Computed values

When zinc-blende ZnS (space group F-43m) is calculated with LDA, the cell volume V is 151.7 Å³ and the number of formula units Z is 4.
We ran r²SCAN on Pt₆Co₅Si (space group Cmmm, #65) and found that its volume of the unit cell (Z = 2) is 322.6 Å³ and its volume per atom is 13.44 Å³.
We ran LDA on CaSnI₄ (space group C2/m, #12) and found that its cell volume (Z = 2) is 450.2 Å³ and its volume per atom is 37.51 Å³.
When orthorhombic palladium diselenide (space group Pbca, #61) is calculated with PET-MAD-S 1.6 (machine-learned potential), the conventional cell volume is 245.8 Å³ and the number of formula units Z is 4.
When 4H-germanium (space group P6₃/mmc, #194) is calculated with GFN1-xTB (tight binding), the unit cell volume (8 atoms) is 194.9 Å³.
When B₂NP (space group I4̄2d, #122) is calculated with GGA-PBEsol, the volume of the unit cell is 136.0 Å³, the number of atoms in the cell is 16 and the volume per atom is 8.501 Å³.
We ran r²SCAN on KRbInAgCl₆ (space group F4̄3m, #216) and found that its unit cell volume is 1120 Å³ and its number of atoms in the cell is 40.
We ran MACE-MPA-0 (machine-learned potential) on GeSi₈C (space group Imm2, #44) and found that its conventional cell volume (Z = 2) is 367.1 Å³.
When MgPtAs₆ (space group R3̄, #148) is calculated with r²SCAN, the volume of the unit cell (hexagonal axes) is 506.9 Å³ and the number of formula units Z is 3.
We ran r²SCAN on hcp TcH and found that its volume of the unit cell is 31.88 Å³ and its number of formula units Z is 2.
When lanthanum zirconate (space group Fd3̄m, #227) is calculated with PET-OMAD-S (machine-learned potential), the unit cell volume (88 atoms) is 1275 Å³.
We ran r²SCAN on Ca₃Au₄Zn₂ (space group C2/m, #12) and found that its unit cell volume (Z = 2) is 394.0 Å³ and its volume per atom is 21.89 Å³.
When KSrTiRuO₆ (space group F4̄3m, #216) is calculated with r²SCAN, the cell volume (40 atoms) is 474.4 Å³.
We ran r²SCAN on PdIrGe (space group P4/nmm, #129) and found that its cell volume (Z = 2) is 94.49 Å³.
We ran r²SCAN on BaSr₃Bi₂In₂S₁₀ (space group Cm, #8) and found that its cell volume is 936.2 Å³ and its number of formula units Z is 2.
We ran r²SCAN on KSn₄P₃O₁₂ (space group R3c, #161) and found that its volume of the unit cell (hexagonal axes) is 2039 Å³ and its number of atoms in the cell is 120.
When wurtz-stannite Li₂CdSiS₄ is calculated with r²SCAN, the cell volume (16 atoms) is 330.1 Å³ and the volume per atom is 20.63 Å³.
When Rb2SrSe2O8 (space group R-3m) is calculated with MACE-MPA-0 (machine-learned potential), the volume of the unit cell (hexagonal axes) is 673.4 Å³, the number of atoms in the cell is 39 and the volume per atom is 17.27 Å³.
When Pd2PtSn (space group P4/mmm) is calculated with r²SCAN, the cell volume V is 64.40 Å³ and the number of atoms in the cell is 4.
When potassium trihydrogen selenite (space group Pbcn, #60) is calculated with HSE06+D3, the cell volume V (48 atoms) is 618.7 Å³.
We ran GGA-PBEsol on ZrTiSi₂O₈ (space group P1, #1) and found that its unit-cell volume is 256.7 Å³ and its number of formula units Z is 1.
When CrTiCN (space group R3m) is calculated with revPBE, the volume of the conventional unit cell (hexagonal axes) is 114.6 Å³, the number of atoms in the cell is 12 and the volume per atom is 9.554 Å³.
When Rh3In3Bi4 (space group Im-3m) is calculated with r2SCAN+rVV10, the unit cell volume is 910.0 Å³ and the number of atoms in the cell is 40.
We ran r²SCAN on LaPtAlGe₂ (space group I4mm, #107) and found that its volume of the unit cell is 201.6 Å³ and its number of formula units Z is 2.
We ran r2SCAN+rVV10 on CuAl₄ (space group R3̄m, #166) and found that its cell volume (hexagonal axes) is 222.8 Å³ and its number of atoms in the cell is 15.
We ran GGA-PBEsol on Cu4SSeTe2 (space group P3m1) and found that its cell volume V (8 atoms) is 166.9 Å³ and its volume per atom is 20.87 Å³.
When Ti₂TaC₃ (space group C2/m, #12) is calculated with r²SCAN, the conventional cell volume (96 atoms) is 1007 Å³.
When ScGa(BO3)2 (space group R-3) is calculated with r²SCAN, the cell volume V (hexagonal axes, 30 atoms) is 278.4 Å³.
When hafnium molybdate (space group C2/m, #12) is calculated with r2SCAN+D3(BJ), the unit cell volume is 316.9 Å³, the number of formula units Z is 2 and the volume per atom is 14.41 Å³.
When NbRhIr2 (space group P4/mmm) is calculated with GGA-PBEsol, the unit-cell volume is 57.93 Å³ and the number of formula units Z is 1.
We ran PBE+U on HfTiO4 (space group I-4m2) and found that its cell volume (12 atoms) is 157.8 Å³.
We ran HSE on tellurium dioxide (space group Fdd2, #43) and found that its unit-cell volume is 393.8 Å³, its number of formula units Z is 8 and its volume per atom is 16.41 Å³.